First-principles data

compound  symmetry  theory  result
AgAu5  Cm, No. 8  r²SCAN  energy above hull 15 meV/atom; cohesive energy 3.36 eV/atom; states at Fermi level 0.28 per eV per atom; unenhanced Sommerfeld coefficient 3.96 mJ/(mol K²); density 17.25 g/cm³; formation energy with spin-orbit coupling -0.023 eV/atom
Sc4AgGaAl2  R-3m, No. 166  r²SCAN  energy above hull 45 meV/atom; cohesive energy 4.07 eV/atom; states at Fermi level 0.71 per eV per atom; unenhanced Sommerfeld coefficient 13.36 mJ/(mol K²); density 4.39 g/cm³